DFT results

Hf2Co17 (space group R-3m) / DFT-r2SCAN / resistivity times mean free path along worst axis 17.0 ×10⁻¹⁶ Ω m² / spin polarisation of current 69 %
SrRh2IrGa4 (space group R-3m) / DFT-r2SCAN / resistivity times mean free path along worst axis 111 ×10⁻¹⁶ Ω m²
CaMg5Pd2 (space group Immm) / DFT-r2SCAN / resistivity times mean free path along worst axis 13.3 ×10⁻¹⁶ Ω m²
Ba3Au2Ga2 (space group Immm) / DFT-r2SCAN / resistivity times mean free path along worst axis 34.6 ×10⁻¹⁶ Ω m²
Ta6ReTc (space group I4/mmm) / DFT-r2SCAN / resistivity times mean free path along worst axis 12.5 ×10⁻¹⁶ Ω m²
YFe11Si (space group C2/m) / DFT-r2SCAN / resistivity times mean free path along worst axis 17.6 ×10⁻¹⁶ Ω m² / spin polarisation of current 62 %
Sr2Pd4P3 (space group I-4m2) / DFT-r2SCAN / resistivity times mean free path along worst axis 61.2 ×10⁻¹⁶ Ω m²
NiZn3 (space group I4/mmm) / DFT-r2SCAN / resistivity times mean free path along worst axis 9.16 ×10⁻¹⁶ Ω m²
Ca3La2Ag4 (space group P-3m1) / DFT-r2SCAN / resistivity times mean free path along worst axis 24.8 ×10⁻¹⁶ Ω m² / spin polarisation of current -16 %
Tl6PaCl12 (space group R-3) / r2SCAN+rVV10 / resistivity times mean free path along worst axis 785 ×10⁻¹⁶ Ω m² / spin polarisation of current -95 %
CaPdAl2 (space group Pnma) / DFT-r2SCAN / resistivity times mean free path along worst axis 45.7 ×10⁻¹⁶ Ω m²
YU3P4 (space group Cmmm) / DFT-r2SCAN / resistivity times mean free path along worst axis 30.0 ×10⁻¹⁶ Ω m² / spin polarisation of current -44 %
CaAu4Zn2Ga (space group R-3m) / DFT-r2SCAN / resistivity times mean free path along worst axis 16.5 ×10⁻¹⁶ Ω m²
V14FeRu (space group P4/mmm) / DFT-r2SCAN / resistivity times mean free path along worst axis 5.94 ×10⁻¹⁶ Ω m² / spin polarisation of current -12 %
ordered Hf0.5Zr0.5Bi2 (space group I422) / r2SCAN+rVV10 / resistivity times mean free path along worst axis 62.4 ×10⁻¹⁶ Ω m²
BaNi2Rh (space group R3m) / DFT-r2SCAN / resistivity times mean free path along worst axis 205 ×10⁻¹⁶ Ω m²